Calculated properties

Sr2ZnSbP (space group Cmc2_1, no. 36); r²SCAN+rVV10; shear modulus μ 29.4 GPa; Young's modulus 71.8 GPa; Poisson's ratio ν 0.22; density 4.54 g/cc; modulus of hydrostatic compression 41.5 GPa; A^U 0.21
HfMoO4 (space group C2/m); r²SCAN+U; electron density-of-states effective mass 6.6 m_e; Nc at 300 K 4.2e+20 per cm³; E(next same-spin CB) − E(lowest CB) 0.99 eV; effective mass (holes) 2.8 m_e; DOS effective mass m*_DOS (holes) 5.2 m_e; Nv at 300 K 3e+20 per cm³
TiMoSi (space group Pnma); r2SCAN; mean atomic volume 15.1 Å3/atom
AgInTeS (space group I2_12_12_1, no. 24); r²SCAN+rVV10; average Bader charge of Ag 0.31 e; average Bader charge of In 1.07 e; average Bader charge of Te -0.49 e; average Bader charge of S -0.89 e
TiNi2Pd3 (space group Cmmm, no. 65); r2SCAN; shortest Ni–Pd distance 2.62 Å; shortest Ti–Pd distance 2.66 Å
CaLa2HfO6 (space group R3); HSE06; optical permittivity ε_opt 3.91; refractive index 1.98; birefringence 0.058; reflectance in the transparent region below the gap 0.108; electronic polarizability αe 17.4 Å³ per formula unit
La2Au3 (space group Cmcm, no. 63); r2SCAN; single-crystal elastic constant C44 6.5 GPa; single-crystal elastic constant C55 26.0 GPa; single-crystal elastic constant C66 6.4 GPa
Cd5(BO3)3F (space group Cm, no. 8), hole carriers; HSE06 with spin–orbit coupling (remark: The holes are so heavy that they may hop rather than move in bands, which the calculation assumes); maximum power factor divided by relaxation time at 300 K 8.9 ×10¹⁰ W/(m K² s); maximum power factor divided by relaxation time at 600 K 9.7 ×10¹⁰ W/(m K² s); maximum power factor divided by relaxation time at 900 K 10 ×10¹⁰ W/(m K² s)
Ba2Sb2Te (space group I4/mmm, no. 139); r²SCAN+rVV10; unscreened Drude ħω_p 4.75 eV; minimum Drude plasma frequency over polarization directions 0.25 eV; lowest bulk plasmon energy 10.78 eV; total solar absorptance of an opaque surface 47 %; hyperbolic window width 1.74 eV
Dy2O3 (space group P-3m1), Mg on Dy's site; DD-RSH-CAM (remark: 4f levels left out); charge-state transition level (+1/0) referenced to the VBM 1.42 eV; charge-state transition level (+1/0) under the CBM 5.53 eV; charge-state transition level (0/-1) referenced to the VBM 1.74 eV; charge-state transition level (0/-1) under the CBM 5.21 eV
Y5NiAu4 (space group P4/mmm), (110) surface, 9.9 Å film; HSE06; D(E) averaged from about 0.2 eV below to about 0.2 eV above EF 0.701 states/eV per atom
Cu2ZnSiS2Se2 (space group Fmm2), at 6 GPa; rev-vdW-DF2; calculated smallest direct gap 0.994 eV
cryolite-type Na3NiF6; r2SCAN; E_form -2.61 eV per atom
Li3Ca2PN4 (space group P2_1, no. 4); r2SCAN; bulk modulus B 83 GPa
BiPt2Te2 (space group P6_3/mmc, no. 194); r²SCAN+rVV10; reflectivity at 450 nm 58 %; reflectivity at 550 nm 56 %; reflectivity at 633 nm 58 %; reflectivity at 650 nm 57 %
Co3Pt5 (space group Cmmm, no. 65); r2SCAN; largest atomic magnetic moment 2.24 Bohr magnetons; saturation magnetic polarisation Js 0.85 T; absolute DOS spin polarization at EF 42 %; energy by which FM order is favored over the best competing order 11 meV per magnetic atom